crystal & space group & theory & result \\
\hline
delta-aluminium oxyhydroxide & Pmn2$_1$ & optB86b-vdW & volume of the conventional unit cell (8 atoms) 57.20 Å³ \\
LaAl2Ge2 & R-3m & DFT-PBE & volume of the conventional unit cell (hexagonal axes) 713.4 Å³; number of formula units Z 6 \\
CdPbBi2 & I-42d & DFT-PBEsol & volume of the conventional unit cell 623.1 Å³; number of atoms in the cell 16 \\
Cs2 F1 K1 Rb6 & P1 & DFT (r2SCAN) & volume of the conventional unit cell 824.0 Å³; number of atoms in the cell 10 \\
ordered Cs$_{0.5}$K$_{0.5}$HI$_2$ & I422 & DFT (r2SCAN) & volume of the conventional unit cell 631.9 Å³; number of atoms in the cell 16 \\
Ge1 Sb2 Te1 & R3m & r²SCAN+rVV10 & volume of the conventional unit cell (hexagonal axes, 12 atoms) 357.2 Å³ \\
HfTiC2 & Pmmn & PET-MAD-S 1.6 (machine-learned potential) & volume of the conventional unit cell 91.14 Å³; number of formula units Z 2 \\
orthorhombic potassium rhodanide & - & DFT (r2SCAN) & volume of the conventional unit cell (Z = 4) 335.5 Å³; volume per atom 20.97 Å³ \\